r2SCAN+rVV10 shifted to the HSE06 gap predicts that Ba3Ce2ZrAs6 (C2/m) has a calculated offset of the absorption onset above the band gap of 0.50 eV, a direct-transition absorption onset at α = 10 × 10⁴ cm⁻¹ of 1.11 eV, a direct absorption coefficient at 589 nm of 44 per μm and a η_max of an ideal 0.5 μm thick solar cell (direct transitions only) of 11.4 %. r2SCAN shifted to the HSE06 gap predicts that AgBaLiGeS₄ (I4̄) has a calculated offset of the absorption onset above the band gap of 1.08 eV, a direct-transition absorption onset at α = 10 × 10⁴ cm⁻¹ of 3.76 eV, a direct absorption coefficient at 589 nm of 0.00 per μm and a η_max of an ideal 0.5 μm thick solar cell (direct transitions only) of 1.2 %. r2SCAN shifted to the HSE06 gap gives NpTh₂Na₃N₆ (C2/m) a calculated offset of the absorption onset above the band gap of 0.48 eV, a direct-transition absorption onset at α = 10 × 10⁴ cm⁻¹ of 3.01 eV, a direct absorption coefficient at 589 nm of 0.00 per μm and a η_max of an ideal 0.5 μm thick solar cell (direct transitions only) of 9.5 %. r2SCAN+rVV10 shifted to the HSE06 gap gives Cs2AgAlSb2 (Ibam) a calculated offset of the absorption onset above the band gap of 0.72 eV, a direct-transition absorption onset at α = 10 × 10⁴ cm⁻¹ of 1.90 eV, a direct absorption coefficient at 589 nm of 12 per μm and a η_max of an ideal 0.5 μm thick solar cell (direct transitions only) of 11.7 %. r2SCAN+U shifted to the HSE06 gap gives CrTcO4Cl (P-1) a calculated offset of the absorption onset above the band gap of 0.13 eV, a direct-transition absorption onset at α = 10 × 10⁴ cm⁻¹ of 2.12 eV, a direct absorption coefficient at 589 nm of 8.9 per μm and a η_max of an ideal 0.5 μm thick solar cell (direct transitions only) of 23.1 %. r2SCAN shifted to the HSE06 gap gives ZrTlS₂F (P2₁/m) a calculated offset of the absorption onset above the band gap of 0.43 eV, a direct-transition absorption onset at α = 10 × 10⁴ cm⁻¹ of 2.81 eV, a direct absorption coefficient at 589 nm of 0.21 per μm and a η_max of an ideal 0.5 μm thick solar cell (direct transitions only) of 13.8 %. r2SCAN shifted to the HSE06 gap gives AgCu2HS2O10 (C2/m) a calculated offset of the absorption onset above the band gap of 0.22 eV, a direct-transition absorption onset at α = 10 × 10⁴ cm⁻¹ of 1.73 eV, a direct absorption coefficient at 589 nm of 34 per μm and a η_max of an ideal 0.5 μm thick solar cell (direct transitions only) of 24.9 %. r2SCAN+U shifted to the HSE06 gap gives CaFeVP₄O₁₄ (P1) a calculated offset of the absorption onset above the band gap of 0.03 eV, a direct-transition absorption onset at α = 10 × 10⁴ cm⁻¹ of 4.50 eV, a direct absorption coefficient at 589 nm of 0.00 per μm and a η_max of an ideal 0.5 μm thick solar cell (direct transitions only) of 7.4 %.